Crystal; Symmetry; Method; Result
tetragonal Sr5Sb3O; I4/mcm, #140; r²SCAN+rVV10; average volume per atom 31.7 Å³ per atom
tetragonal Cu2CrTe4; P-42m, #111; r²SCAN+rVV10; DOS(E_F) (with SOC) 0.44 per eV per atom